First-principles data

When MgAl2O4 spinel (space group Fd-3m) is calculated with an optimally tuned hybrid (PBE-based), the calculated excess of the least direct gap over the band gap, by the optimally tuned hybrid is 0.01 eV, the tuned share of exact exchange at short range is 36.0 % and the spread of the Wannier function that it's tuned on is 0.86 Å².